ordered Hg0.5Cd0.5SnSe2 [C2/m] / r2SCAN / unit-cell volume 415.9 Å³ / number of atoms in the cell 16
AuGaSe2 [R-3m] / PET-OMat-S (machine-learned potential) / unit-cell volume (hexagonal axes) 299.0 Å³ / number of atoms in the cell 12
Zn3S2Se [P3m1] / PBE / unit-cell volume (Z = 2) 255.8 Å³
C2 N1 Ta1 Zr2 [I4/mmm] / BEEF-vdW / unit-cell volume 146.5 Å³ / number of atoms in the cell 12 / volume per atom 12.21 Å³
Ca2 Sb2 Sr1 [P-3m1] / PET-OMat-S+D3(BJ) (machine-learned potential) / unit-cell volume 175.2 Å³ / number of formula units Z 1
Ga2 Zr1 [Cmcm] / r2SCAN / unit-cell volume (Z = 8) 431.3 Å³
Na4 S20 W5 [P1] / r²SCAN+rVV10 / unit-cell volume (29 atoms) 651.3 Å³ / volume per atom 22.46 Å³
O2 Sc4 Sn3 Y2 [I4/mmm] / r²SCAN+D3(BJ) / unit-cell volume 457.5 Å³ / number of atoms in the cell 22
Ga1 O8 P2 Rb3 [C2/m] / PBEsol / unit-cell volume 394.6 Å³ / number of atoms in the cell 28
F4 Pb1 Sn1 [P4/mmm] / r2SCAN / unit-cell volume (6 atoms) 101.2 Å³
Cd6 S5 Se1 [Pmm2] / PBEsol / unit-cell volume (Z = 1) 302.9 Å³
BeFeF5 [Pnma] / r²SCAN+U / unit-cell volume (28 atoms) 397.0 Å³ / volume per atom 14.18 Å³